First-principles data

[r2SCAN] AlCuPtMg (F4̄3m): absorption cross section per particle volume (C_abs/V) for a small sphere immersed in water, 400 to 700 nm = 24 μm²/μm³, absorption cross section per particle volume (C_abs/V) for a small sphere immersed in water, 700 to 1350 nm = 1.8 μm²/μm³